DFT results

rhombohedral WTiN2 (space group R-3m, no. 166); DFT (r2SCAN); unit cell volume (hexagonal axes, Z = 3) 117.8 Å³
Sr4SnO6 (space group R-3c); DFT (r2SCAN); unit cell volume (hexagonal axes) 1021 Å³; number of atoms in the cell 66
hexagonal BiRhY (space group P-62m, no. 189); DFT (r2SCAN); unit cell volume (9 atoms) 200.2 Å³; volume per atom 22.25 Å³
ZrNbSi2 (space group Pmc21); DFT (r2SCAN); unit cell volume 263.2 Å³; number of formula units Z 4
cubic TiRbFrCl6 (space group F-43m, no. 216); PET-MAD-S 1.6 (machine-learned potential); unit cell volume 1058 Å³; number of atoms in the cell 36
tetragonal silver gallium oxide (AgGaO2) (space group I-42d, no. 122); r2SCAN+rVV10; unit cell volume 213.3 Å³; number of formula units Z 4
monoclinic lanthanum sesquicarbide (La2C3) (space group C2/m, no. 12); r2SCAN+rVV10; unit cell volume 168.1 Å³; number of atoms in the cell 10
tetragonal tungsten trioxide (WO3) (space group P-42_1m, no. 113); AM05; unit cell volume (16 atoms) 223.6 Å³
monoclinic VZnRbCl6 (space group C2, no. 5); r2SCAN+U+rVV10; unit cell volume 494.8 Å³; number of atoms in the cell 18
CdInAsTe (space group Pmn21); r2SCAN+rVV10; unit cell volume 249.4 Å³; number of formula units Z 2
hexagonal Cd4Sb2Se (space group P-6m2, no. 187); DFT (r2SCAN); unit cell volume 238.0 Å³; number of atoms in the cell 7
hcp Ir (space group P63/mmc); DFT (r2SCAN); unit cell volume 28.72 Å³; number of atoms in the cell 2